GaAlTe2 (P-6m2), at 600 K by r²SCAN+rVV10 => cubic anharmonic force as a percentage of the harmonic force at classical thermal displacements 25, percentage of the inverse lifetime of heat-carrying phonons due to four-phonon collisions 21, percentage contribution of tunneling to thermal conductivity 1
Cd<sub>2</sub>HgS<sub>2</sub>Te (Imm2) by HSE => cell volume per atom 29 Å^3/atom